crystal  space group  method  √⟨v_F²⟩ [10⁵ m/s]  plasma energy along the a direction [eV]  plasma energy along the b direction [eV]  ħω_p,c [eV]
Co2TiGa intermetallic  Fm-3m, cubic  r2SCAN  5.18  3.80  3.80  3.80
Sn4As (tin arsenide)  R-3m, rhombohedral  r2SCAN  10.63  6.90  6.90  5.57